First-principles data

PET-OMat-S (machine-learned potential) predicts that ReO3-type WO3 has a unit-cell volume of 57.39 Å³ and a number of formula units Z of 1.
PBEsol predicts that Sc2O2S [No. 194] has a unit-cell volume of 132.9 Å³ and a number of formula units Z of 2.
r2SCAN gives LiScNbCoCu2Al3 [No. 6] a unit-cell volume of 135.8 Å³, a number of atoms in the cell of 9 and a volume per atom of 15.09 Å³.
r2SCAN0 gives Sr3Cr2O8 [No. 166] a unit-cell volume (hexagonal axes) of 531.6 Å³ and a number of formula units Z of 3.